DFT-HSE06 predicts that Sc2ZrN2 [R-3m, No. 166] has a DOS within ~0.2 eV of E_F of 0.405 states/eV per atom. DFT-HSE06 gives ScCu4Cd [F-43m, No. 216] a DOS within ~0.2 eV of E_F of 0.378 states/eV per atom, a G_H of 51.56 GPa, a Young's modulus E in the Hill approximation of 133.2 GPa, a c11 of 165.2 GPa, a c12 of 77.50 GPa and a c44 of 57.45 GPa. DFT-HSE06 predicts that MgScHfFe (110) [P4mm, No. 99] (thickness t = 6.5 Å) (remark: doubtful) has a DOS within ~0.2 eV of E_F of 0.657 states/eV per atom. r2SCAN+SOC gives Nb3Mo3PbGe [R3, No. 146] (+3% axial strain along [0001] at fixed cross-section) a DOS within ~0.2 eV of E_F of 0.434 states/eV per atom. DFT-r2SCAN predicts that CaGa4 [I4/mmm, No. 139] (at the lattice parameters of BaGa4) has a DOS within ~0.2 eV of E_F of 0.248 states/eV per atom, a direction-averaged Drude plasma frequency of 5.126 eV, a Drude plasma frequency for light polarized in the basal plane of 5.617 eV, a ħω_p,c of 3.964 eV, a ρ_0λ averaged over transport directions of 18.25 10⁻¹⁶ Ω m² and a resistivity–mean free path product in the basal plane of 15.77 10⁻¹⁶ Ω m². DFT (LDA) gives Fe2PdNi6 [C2/m, No. 12] a DOS within ~0.2 eV of E_F of 1.053 states/eV per atom, a spin polarization near the Fermi level of -66.48 % and a largest local magnetic moment (spin contribution) of 2.806 μB. DFT-r2SCAN gives MgSc3Ag2 [P4/mmm] a DOS within ~0.2 eV of E_F of 0.816 states/eV per atom. DFT-r2SCAN predicts that MnFeNi4Ga2 [P4/mmm, No. 123] (+1% strain applied along the [001] axis) has a DOS within ~0.2 eV of E_F of 0.390 states/eV per atom, a spin polarization near the Fermi level of -10.89 %, a largest local magnetic moment (spin contribution) of 3.733 μB, an energy difference ΔE with respect to the unstrained lattice of 0.283 meV per atom and a σ (uniaxial, tension positive) of 0.735 GPa. DFT-PBEsol predicts that Au4Ag5 (110) [I4/mmm, No. 139] (thickness t = 12.2 Å) has a DOS within ~0.2 eV of E_F of 0.304 states/eV per atom. TPSS predicts that Sc3IrCu2Al3 [P-62m, No. 189] has a DOS within ~0.2 eV of E_F of 0.904 states/eV per atom. DFT-PBEsol predicts that AlCu [I4_1/amd, No. 141] has a DOS within ~0.2 eV of E_F of 0.358 states/eV per atom, a mean Fermi speed of 8.987 10⁵ m/s, a direction-averaged Drude plasma frequency of 8.065 eV, a Drude plasma frequency for light polarized in the basal plane of 8.348 eV, a ħω_p,c of 7.469 eV and a ρ_0λ averaged over transport directions of 7.674 10⁻¹⁶ Ω m². DFT-r2SCAN gives V5Pd [Cmmm] (on the lattice of Nb5Pd) (remark: doubtful) a DOS within ~0.2 eV of E_F of 1.623 states/eV per atom, a spin polarization near the Fermi level of -4.40 % and a largest local magnetic moment (spin contribution) of 2.111 μB. AM05 predicts that MgLa3Ru [Pm-3m, No. 221] (+0.5% (001) biaxial strain) has a DOS within ~0.2 eV of E_F of 0.926 states/eV per atom, an energy difference ΔE with respect to the unstrained lattice of 0.538 meV per atom and an average in-plane stress (tensile positive) of 0.430 GPa. DFT-r2SCAN predicts that Fe5Zn [Cmmm, No. 65] (remark: doubtful: the average over energy may be far from the value at the Fermi level itself, and can even change the other way) has a DOS within ~0.2 eV of E_F of 0.479 states/eV per atom. DFT-PBEsol gives the (100) surface of Pd3In [Pmmn] (6.9 Å film) a DOS within ~0.2 eV of E_F of 0.488 states/eV per atom. DFT-r2SCAN gives PtPd6Au2 (100) [C2/m, No. 12] (thickness t = 12.5 Å) a DOS within ~0.2 eV of E_F of 1.501 states/eV per atom. DFT-PBEsol gives TiTa2NbC4 (110) [P4/mmm, No. 123] (thickness t = 4.4 Å) a DOS within ~0.2 eV of E_F of 0.418 states/eV per atom. DFT-PBEsol predicts that In2PAs (110) [P4/mmm, No. 123] (thickness t = 8.3 Å) has a DOS within ~0.2 eV of E_F of 0.676 states/eV per atom. DFT-r2SCAN gives ZrTaSi [P-62m] a DOS within ~0.2 eV of E_F of 0.895 states/eV per atom. DFT-PBEsol gives Ta5Ru (100) [C2/m, No. 12] (thickness t = 14.5 Å) a DOS within ~0.2 eV of E_F of 0.942 states/eV per atom. rev-vdW-DF2 gives V2CAs2 [R-3m, No. 166] (-1.5% (0001) biaxial strain) (remark: doubtful: the average over energy may be far from the value at the Fermi level itself, and can even change the other way) a DOS within ~0.2 eV of E_F of 0.743 states/eV per atom. revTPSS gives Mn2AgSnTe4 [I-42m] a DOS within ~0.2 eV of E_F of 0.496 states/eV per atom and a largest local magnetic moment (spin contribution) of 4.115 μB. SCAN+rVV10 predicts that WCo3Si5 [I-4m2, No. 119] has a DOS within ~0.2 eV of E_F of 0.260 states/eV per atom. DFT-HSE06 gives Mg3La3NiPd2 [P-62m, No. 189] (+1% (10-10) biaxial strain) a DOS within ~0.2 eV of E_F of 0.612 states/eV per atom, an energy difference ΔE with respect to the unstrained lattice of 0.917 meV per atom and an average in-plane stress (tensile positive) of 0.615 GPa. DFT-HSE06 predicts that NbFe4Co [F-43m, No. 216] has a DOS within ~0.2 eV of E_F of 0.546 states/eV per atom, a spin polarization near the Fermi level of -24.58 % and a largest local magnetic moment (spin contribution) of 2.988 μB. DFT-PBEsol gives BaAu2Sn2 (100) [P4/nmm, No. 129] (thickness t = 9.5 Å) a DOS within ~0.2 eV of E_F of 0.549 states/eV per atom. DFT-r2SCAN gives Ti2As [P4/nmm, No. 129] a DOS within ~0.2 eV of E_F of 0.712 states/eV per atom. DFT-PBEsol predicts that Sc3As2S [P-3m1] (+1.2% biaxial strain in the (0001) plane) has a DOS within ~0.2 eV of E_F of 0.305 states/eV per atom, an energy difference ΔE with respect to the unstrained lattice of 2.866 meV per atom and an average in-plane stress (tensile positive) of 1.979 GPa. DFT-PBEsol gives TiCr2 [Fd-3m, No. 227] (+0.5% strain applied along the [111] axis) a DOS within ~0.2 eV of E_F of 0.540 states/eV per atom, an energy difference ΔE with respect to the unstrained lattice of 0.214 meV per atom and a σ (uniaxial, tension positive) of 1.087 GPa. SCAN+rVV10 gives SrNbF6 [Fm-3m, No. 225] a DOS within ~0.2 eV of E_F of 1.798 states/eV per atom. AM05 gives In2B2NAs3 [Amm2, No. 38] (remark: doubtful) a DOS within ~0.2 eV of E_F of 0.389 states/eV per atom. vdW-DF2 predicts that FeRh2Pt (100) [I-4m2, No. 119] (thickness t = 7.6 Å) has a DOS within ~0.2 eV of E_F of 1.399 states/eV per atom, a spin polarization near the Fermi level of -7.04 % and a largest local magnetic moment (spin contribution) of 3.015 μB.